First-principles data

MACE-MPA-0 (machine-learned potential) predicts that ScLa$_{3}$O$_{6}$ (R-3) has a volume per atom of 16.6 A^3/atom.
r2SCAN+U gives MoVSrO$_{6}$ (P1) a mean combined spin moment of each V atom and the polarization it induces of 1 μB.